DFT results

DFT-r2SCAN predicts that Fe6Ge2C (P4/mmm) has an absorption cross section per unit volume of a small sphere in water from 400 to 700 nm of 13 μm²/μm³ and an absorption cross section per unit volume of a small sphere in water from 700 to 1350 nm of 4.3 μm²/μm³.

r2SCAN+U gives Ba₃Zr₂MoO₉ (C2/m) a frequency of the highest phonon mode of 795 1/cm, a frequency of the highest longitudinal optical (LO) mode at the Γ point of 785 1/cm, a phonon band centre of 291 1/cm, a TD derived from the average phonon frequency of 557 K, a largest gap in the phonon spectrum of 76 1/cm and a zero-point energy of 54.0 meV atom⁻¹.

DFT-HSE06 predicts that HoI₂Cl (C2/m) (remark: 4f levels left out) has a computed Eg (direct) of 3.95 eV, a computed E_gap with SO coupling of 3.68 eV and a computed smallest direct gap including spin–orbit coupling (SOC) of 3.80 eV.

r2SCAN+rVV10 predicts that a-As₄₅Se₃₆Ge₁₉ (remark: a learned potential made the glass) has a density ρ of 4.573 g/cm3, a Young's modulus of 24.464 GPa, a mean number of nearest neighbours of 2.833, an average bond length d_avg of 2.445 Å and a formation energy of -0.033 eV/atom.

DFT-r2SCAN predicts that Ca₂BiF (P4/nmm) has an electric field gradient (EFG) Vzz at bismuth nuclei of -6.48 ×10²¹ V/m², a (Vxx − Vyy)/Vzz at the Bi site of 0.00, a magnitude of the Bi quadrupole coupling constant of 66.1 MHz, a position of the highest-frequency peak in the bismuth NQR spectrum of 11.0 MHz, an electric field gradient (EFG) Vzz at fluorine nuclei of -3.06 ×10²¹ V/m² and a (Vxx − Vyy)/Vzz at the F site of 0.00.

vdW-DF-cx predicts that Heusler Ni2MnSn (Fm-3m) has a magnetic moment per atom of 1.01 μ_B/atom. Measurements on it find a saturation moment per atom of 0.995 μB (L2_1 Heusler).

PBEsol + spin-orbit coupling predicts that Ba₃BiO (Pm3̄m) has a TCR at 300 K of 0.35 % per K, a resistivity ρ at T = 77 K of 8.4 μΩ cm, a ρ_wire (8 nm, 300 K, best of three axes) of 61 μΩ cm, a current-weighted MFP at 300 K of 5.8 nm, a transport relaxation time τtr (Drude model, 300 K) of 11 fs and an electronic thermal conductivity from the Wiedemann–Franz law at 300 K of 18 W m-1 K-1.

DFT-r2SCAN predicts that VRh₄Zn₂In (P4/mmm) has a minimum rhodium–zinc bond distance d_min of 2.59 Å, a minimum vanadium–rhodium bond distance d_min of 2.59 Å and a minimum rhodium–indium bond distance d_min of 2.69 Å.

r2SCAN+rVV10 gives BaPb₅Br₁₂ (C2/m) a minimum lead–bromine bond distance d_min of 3.03 Å and a minimum barium–bromine bond distance d_min of 3.20 Å.

DFT-PBEsol gives ordered Ge₀.₅Si₀.₅O₂ (Pmmm) an atomic volume of 8.6 Å^3/atom.

DFT-HSE06 predicts that Cu₂HgSnSe₂Te₂ (P1) (ordered, space group P1, 67% unlike pairs) has a computed electronic band gap of 0.32 eV.

HSE06 + spin-orbit coupling gives electrons in Mg2TaN3 (Cmc21) a peak thermoelectric power factor per relaxation time at 300 K for a thermopower magnitude of 100 μV/K or more of 6.5 ×10¹⁰ W/(m K² s).

DFT-PBEsol gives HgLaScCd (F4̄3m) a bulk modulus of 64 GPa.

HSEsol predicts that Cs2Pt3Te4 (Fmmm) has a computed smallest direct gap of 1.995 eV.

DFT-r2SCAN gives a neutral N vacancy in Nb5N6 (P63/mcm) (N-rich) an unrelaxed defect formation energy of 2.99 eV and a ΔM_tot of 0.0 μ_B.

r2SCAN+rVV10 predicts that Nb₃Te(110)/Lu₂WO₆(001) (remark: this method failed a lab check: work of separation) has a work of separation per unit area of 3.38 J m-2.